Crystal & Symmetry & Theory & Result \\
\hline
F7OP & Amm2 & r2SCAN+rVV10 & unit cell volume 263.5 Å³; number of formula units Z 2 \\
Al2SiO5 & C2/c & r2SCAN meta-GGA & unit cell volume 269.8 Å³; number of formula units Z 4; volume per atom 8.430 Å³ \\
C2ScTa & R-3m & r2SCAN meta-GGA & unit cell volume (hexagonal axes) 140.4 Å³; number of formula units Z 3 \\
NW7 & I4/mmm & r2SCAN meta-GGA & unit cell volume (16 atoms) 233.8 Å³ \\
MnPbSc & P4/nmm & DFT (PBEsol) & unit cell volume 118.0 Å³; number of formula units Z 2 \\
AlNZr2 & P63/mmc & r2SCAN meta-GGA & unit cell volume 131.2 Å³; number of formula units Z 2 \\
Be2Pb2PAs3 & C2 & MACE-MPA-0 (machine-learned potential) & unit cell volume 366.0 Å³; number of atoms in the cell 16; volume per atom 22.88 Å³ \\
ordered Cd0.5Hg0.5S & Cm & r2SCAN meta-GGA & unit cell volume 411.3 Å³; number of atoms in the cell 16; volume per atom 25.71 Å³ \\